Calculated properties

When Nb2Si (No. 140) is calculated with PET-MAD-S 1.6 (machine-learned potential), the cell volume V (Z = 4) is 196.3 Å³ and the volume per atom is 16.36 Å³.